DFT results

AlRhNi₈La₂ (No. 65) | r²SCAN | cell volume 352.3 Å³ | number of formula units Z 2 | volume per atom 14.68 Å³
NaPuO3 (Pnma) | r²SCAN | cell volume (20 atoms) 274.0 Å³